Computed values

At the PBEsol+DMFT level, Pb2CuS3 [No. 71] shows an electronic heat capacity coefficient γ of 2.784 mJ/(mol K²).
At the PBEsol+DMFT level, RuCo4Ni3 [No. 47] shows an electronic heat capacity coefficient γ of 94.16 mJ/(mol K²).
According to PBEsol+DMFT, FeAl [Pm-3m] (+1.6% biaxial strain in the (111) plane, other dimensions held) has an electronic heat capacity coefficient γ of 11.942 mJ/(mol K²).
At the PBEsol+DMFT level, Pt6Ni2Al [No. 12] shows an electronic heat capacity coefficient γ of 33.678 mJ/(mol K²).
At the PBEsol+DMFT level, the Zr4VN4(101) surface [No. 87] (7.6 Å slab) shows an electronic heat capacity coefficient γ of 22.626 mJ/(mol K²).
According to PBEsol+DMFT, BaNi2Zn3 [No. 63] has an electronic heat capacity coefficient γ of 7.692 mJ/(mol K²).
At the PBEsol+DMFT level, epsilon-Co3N (-2.25% (11-20) biaxial strain) shows an electronic heat capacity coefficient γ of 39.544 mJ/(mol K²).
According to PBEsol+DMFT, the MnB4(010) surface [No. 58] (16.0 Å slab) has an electronic heat capacity coefficient γ of 7.805 mJ/(mol K²).
At the PBEsol+DMFT level, Ca3RhCu [No. 11] (-1.6% (100) biaxial strain) shows an electronic heat capacity coefficient γ of 3.470 mJ/(mol K²).
At the PBEsol+DMFT level, Nb2CrRu [No. 123] shows an electronic heat capacity coefficient γ of 4.756 mJ/(mol K²).
At the PBEsol+DMFT level, Ti4CrN4 [I4/m] shows an electronic heat capacity coefficient γ of 14.409 mJ/(mol K²).
According to PBEsol+DMFT, MoRh2Cu [No. 139] has an electronic heat capacity coefficient γ of 5.592 mJ/(mol K²).
According to PBEsol+DMFT, ordered Ta1.5Nb0.5WCu [No. 25] has an electronic heat capacity coefficient γ of 9.748 mJ/(mol K²).
According to PBEsol+DMFT, the IrRhAl2(110) surface [No. 225] (4.2 Å slab) has an electronic heat capacity coefficient γ of 5.896 mJ/(mol K²).
According to PBEsol+DMFT, Rb2CuBr3Cl [No. 38] (in the Rb2AgBr3Cl lattice) has an electronic heat capacity coefficient γ of 12.341 mJ/(mol K²).
According to PBEsol+DMFT, TiNbZn4 [F-43m] (-4.5% biaxial strain in the (001) plane) has an electronic heat capacity coefficient γ of 16.458 mJ/(mol K²).
At the PBEsol+DMFT level, Nb2Pd [Fmmm] shows an electronic heat capacity coefficient γ of 5.313 mJ/(mol K²).
According to PBEsol+DMFT, ErFeGa5 [P4/mmm] has an electronic heat capacity coefficient γ of 9.198 mJ/(mol K²).
At the PBEsol+DMFT level, Y2CoAl [No. 123] shows an electronic heat capacity coefficient γ of 19.640 mJ/(mol K²).
At the PBEsol+DMFT level, TiAl2 [I41/amd] (+1.5% biaxial strain in the (001) plane, other dimensions held) shows an electronic heat capacity coefficient γ of 2.685 mJ/(mol K²).
At the PBEsol+DMFT level, Ti6Ga2N [No. 225] shows an electronic heat capacity coefficient γ of 42.489 mJ/(mol K²).
According to PBEsol+DMFT, YNiCuZn [No. 160] has an electronic heat capacity coefficient γ of 5.976 mJ/(mol K²).
According to PBEsol+DMFT, LaRu2Al2B [No. 123] has an electronic heat capacity coefficient γ of 5.694 mJ/(mol K²).
According to PBEsol+DMFT, MoIr2Al [P4/mmm] (on the lattice of MoNi2Al) has an electronic heat capacity coefficient γ of 3.240 mJ/(mol K²).
At the PBEsol+DMFT level, Ni4Sn3Sb [Cm] shows an electronic heat capacity coefficient γ of 10.768 mJ/(mol K²).
According to PBEsol+DMFT, Zr4RhCo [I422] has an electronic heat capacity coefficient γ of 20.964 mJ/(mol K²).
At the PBEsol+DMFT level, the CoCuAl2(110) surface [No. 225] (8.2 Å slab) shows an electronic heat capacity coefficient γ of 6.956 mJ/(mol K²).
At the PBEsol+DMFT level, Au2CoSn [No. 216] shows an electronic heat capacity coefficient γ of 123.40 mJ/(mol K²).
According to PBEsol+DMFT, SrRhSi6 [P4/mmm] has an electronic heat capacity coefficient γ of 3.192 mJ/(mol K²).
At the PBEsol+DMFT level, Heusler NbCo2Al (under an applied pressure of 4 GPa) shows an electronic heat capacity coefficient γ of 24.772 mJ/(mol K²).
According to PBEsol+DMFT, Hf3Fe2Cu [No. 123] has an electronic heat capacity coefficient γ of 8.928 mJ/(mol K²).
According to PBEsol+DMFT, Hf2CoAl3 [No. 65] has an electronic heat capacity coefficient γ of 14.334 mJ/(mol K²).